Calculated properties

With hybrid DFT (HSE06), we obtain for In₄P₂BiSb (#6) (Pm order with 83% unlike pairs) (remark: doubtful: it includes the strain energy of another functional's geometry) an energy relative to the Pmm2 ordering of 2.187 meV/atom.